Computed values

crystal; symmetry; functional; remark; second-harmonic generation coefficient d33 [pm/V]; second-harmonic generation coefficient d22 [pm/V]; second-harmonic generation coefficient d31 [pm/V]
Al4 As4 Cd1 S1; R3m; r²SCAN; signs depend on the cell's orientation; -31.6; 20.2; 15.3